DFT results

## MgTeO4 (space group Pbcn)
r²SCAN results
m_e*: 0.43 m0

## AcGeF7 (space group P2_1/m)
r²SCAN results
m_e*: 0.62 m0